DFT results

Q: What does r2SCAN+rVV10 give for In2CrTe6 (P1)?
A: The density is 6.06 g/cm³, the energy above competing phases is 46 meV/atom and the cohesive energy is 2.99 eV/atom.

Task: estimate the r²SCAN result for PbZrO4 (P2/c).
Answer: density 7.64 g/cm³, energy above competing phases 35 meV/atom and cohesive energy 5.63 eV/atom

In the lab, TiS2 (C6, P-3m1) shows a density of 3.27 g/cm³. In the lab, TiS2 (CdI2 type, P-3m1) shows a cohesive energy of 326.2 kcal/mol.
Q: What does r²SCAN give for c-TiS2?
A: The density is 3.15 g/cm³, the energy above competing phases is 17 meV/atom, the cohesive energy is 5.01 eV/atom and the states at Fermi level is 0.03 per eV per atom.

Task: estimate the r²SCAN result for MnAl2 (I41/amd).
Answer: density 4.26 g/cm³, cohesive energy 3.72 eV/atom and states at Fermi level 0.418 per eV per atom

Task: estimate the r²SCAN result for ordered LiMg0.5Hg0.5 (Fm-3m).
Answer: density 5.65 g/cm³, energy above competing phases 40 meV/atom, cohesive energy 1.60 eV/atom and states at Fermi level 0.31 per eV per atom

Task: estimate the r2SCAN+D4 result for PtAuTiTe6 (P312).
Answer: density 8.35 g/cm³ and states at Fermi level 0.55 per eV per atom

Task: estimate the r²SCAN result for Cs5SnP3 (Pnma).
Answer: density 4.04 g/cm³, energy above competing phases 15 meV/atom and cohesive energy 2.35 eV/atom

Q: What does r2SCAN+rVV10 give for KSc3Se4 (P63/mmc)?
A: The density is 4.47 g/cm³, the energy above competing phases is 18 meV/atom, the cohesive energy is 4.91 eV/atom and the states at Fermi level is 0.46 per eV per atom.

Q: What does r2SCAN+rVV10 give for Cs2HgCl4 (Pnma)?
A: The density is 4.19 g/cm³.

Task: estimate the r²SCAN result for ordered Mg0.5Zn0.5O (R-3m).
Answer: density 5.32 g/cm³, energy above competing phases 49 meV/atom and cohesive energy 4.46 eV/atom

Task: estimate the r2SCAN+rVV10 result for Mn2Zn3Sb4 (P21).
Answer: density 6.67 g/cm³, energy above competing phases 77 meV/atom, cohesive energy 2.63 eV/atom and states at Fermi level 0.24 per eV per atom

Task: estimate the r²SCAN result for Ti4Nb2Mn6Ge (R-3m).
Answer: density 6.71 g/cm³, cohesive energy 4.40 eV/atom and states at Fermi level 0.74 per eV per atom

Q: What does r²SCAN give for Ca3Mg2Cu2P4 (P-3m1)?
A: The density is 3.22 g/cm³, the energy above competing phases is 16 meV/atom and the cohesive energy is 3.87 eV/atom.

Task: estimate the r²SCAN result for Sr2CuGaO3S (P4/nmm).
Answer: density 5.50 g/cm³, energy above competing phases 13 meV/atom and cohesive energy 4.92 eV/atom

Task: estimate the r²SCAN result for PbSb2Te4 (P-3m1) (spin-paired calculation).
Answer: density 6.66 g/cm³, cohesive energy 2.65 eV/atom and states at Fermi level 0.002 per eV per atom

Task: estimate the r²SCAN result for Ag3In5 (Pmmm).
Answer: density 8.509 g/cm³, mean distance to the nearest neighbour 3.038 Å, lattice constant a 4.371 Å, lattice constant b 4.473 Å, lattice constant c 8.960 Å and mean distance from the In site to its 12 nearest neighbours 3.158 Å